When CrPd14Ge in P4/mmm is calculated with r²SCAN, the N_3d(E_F) of Cr in states/(eV·Cr atom) is 1.81, the N_4d(E_F) of Pd in states/(eV·Pd atom) is 1.19, the N_4s(E_F) of Ge in states/(eV·Ge atom) is 0.12 and the N_4p(E_F) of Ge in states/(eV·Ge atom) is 0.29.
When La2Cu15Ag2 in R-3m is calculated with r²SCAN, the N_5d(E_F) of La in states/(eV·La atom) is 1.46, the N_4f(E_F) of La in states/(eV·La atom) is 0.085, the N_3d(E_F) of Cu in states/(eV·Cu atom) is 0.14 and the N_4d(E_F) of Ag in states/(eV·Ag atom) is 0.061.
We ran r²SCAN on HfTi5In6 in Immm, #71 and found that its N_5d(E_F) of Hf in states/(eV·Hf atom) is 0.57, its N_3d(E_F) of Ti in states/(eV·Ti atom) is 0.70, its N_5s(E_F) of In in states/(eV·In atom) is 0.009 and its N_5p(E_F) of In in states/(eV·In atom) is 0.13.
We ran r²SCAN on Nb6FePt in Pm-3, #200 and found that its N_4d(E_F) of Nb in states/(eV·Nb atom) is 0.70, its N_3d(E_F) of Fe in states/(eV·Fe atom) is 0.56 and its N_5d(E_F) of Pt in states/(eV·Pt atom) is 0.30.